Calculated properties

- monoclinic iodosyl sulfate [#15]: r2SCAN+rVV10 hole density-of-states effective mass 3.8 m_e, effective valence band density of states (300 K) 1.8e+20 cm⁻³, energy separation between the two highest valence bands 0.15 eV
- cubic gold chromium sulfide (AuCr₂S₄) [#227]: r2SCAN log-log slope of magnetic moment versus volume 0.65, bulk modulus of elasticity 96.2 GPa
- tetragonal Ge₃Sb₅Yb₈ [#139]: r2SCAN+rVV10 free-carrier plasma frequency 1.01 eV, rms band velocity at the Fermi level 0.75 ×10⁵ m/s, product of resistivity and mean free path 65.7 ×10⁻¹⁶ Ω m², plasma frequency along the direction where it is lowest 0.75 eV, largest intraband plasma frequency 1.39 eV, ρ × λ (best axis) 43.2 ×10⁻¹⁶ Ω m²
- tetragonal vanadium trifluoride [#88]: r2SCAN+U in-plane electron effective mass m*_ab 5.2 m_e, electron effective mass along [001] 8.6 m_e
- monoclinic sodium nickel iridium oxide (Na₂NiIrO₄) [#10]: r2SCAN+U energy above hull (E_hull) 3 meV per atom, density ρ 7.01 g/cc, ΔE_f with SOC -1.419 eV/atom
- tetragonal Al₂Ru intermetallic [#123]: RPA@r2SCAN heat of formation -0.50 eV/atom
- orthorhombic calcium iron gallium oxide (Ca₂FeGaO₅) [#62]: r2SCAN antiferromagnetic ordering temperature 460 K, T_MF 776 K, Curie–Weiss temperature -719 K, magnon bandwidth W 88 meV, maximum magnon velocity 37 km/s, slowest magnon speed 15 km/s [observed: Ca2FeGaO5 (phase not stated): Néel temperature = 315 K]
- cubic YZrNi₄ intermetallic [#216]: r2SCAN orbital-resolved DOS at E_F for Y 4d (eV⁻¹ per Y atom) 0.63, orbital-resolved DOS at E_F for Zr 4d (eV⁻¹ per Zr atom) 0.82, orbital-resolved DOS at E_F for Ni 3d (eV⁻¹ per Ni atom) 0.50
- Ca2Zn2In3 [Cmcm]: r2SCAN absorptive part of the interband relative permittivity at 0.5 eV 76, absorptive part of the interband relative permittivity at 0.75 eV 45, absorptive part of the interband relative permittivity at 1 eV 25, absorptive part of the interband relative permittivity at 1.25 eV 20, absorptive part of the interband relative permittivity at 1.5 eV 25, absorptive part of the interband relative permittivity at 2 eV 24
- rhombohedral PdAuBi₆ intermetallic [#148], (112̄0)-oriented surface, thickness t = 10.5 Å: HISS density of states within about 0.2 eV of the Fermi energy 0.318 states/eV per atom
- post-perovskite magnesium metagermanate [#63]: r2SCAN+D3(BJ)-ATM lowest optical phonon frequency at Γ (imaginary shown as negative) 128.5 cm⁻¹, average high-frequency dielectric constant 3.636, orientationally averaged refractive index in the long-wavelength limit 1.907 [observed: MgGeO3 (phase not stated): refractive index = 1.759 (at 589 nm, greatest principal value)]
- orthorhombic CuS₂SrTeY [#63], free holes: HSE06 + spin-orbit coupling thermopower S with 1e+18 carriers/cm³ at 300 K 519 μV K⁻¹, thermopower S with 1e+19 carriers/cm³ at 300 K 321 μV K⁻¹, thermopower S with 1e+20 carriers/cm³ at 300 K 130 μV K⁻¹, thermopower S with 1e+21 carriers/cm³ at 300 K 17 μV K⁻¹